Crystal; Space group; Functional; Result
Ca2InGaS5; #36; r2SCAN meta-GGA; "n (E ∥ a) 2.445; refractive index nb (E ∥ b) 2.370; refractive index for light polarized along the c axis 2.398"
LaCoTeO6; P312; r2SCAN meta-GGA; "refractive index for light polarized perpendicular to the c axis 2.167; refractive index for light polarized along the c axis 1.985"
Ca2YSbO6; #7; r2SCAN meta-GGA; "refractive index n for polarisation along θ = 9° from z, φ = 180° from x 1.894; refractive index nb (E ∥ b) 1.928; refractive index n for polarisation along θ = 81° from z, φ = 0° from x 1.931"
AgCuCdSiS4; I-4; r2SCAN meta-GGA; "refractive index for light polarized perpendicular to the c axis 2.544; refractive index for light polarized along the c axis 2.536"